Computed values

r²SCAN+U run on Sr10Mg2Fe3Mo5O30 (P-1) finished: formation enthalpy = -2.68 eV atom⁻¹
r²SCAN+rVV10 run on C4H6O6 (P-1) finished: NN H–O separation = 0.98 angstrom, NN C–H separation = 1.09 angstrom, NN C–O separation = 1.22 angstrom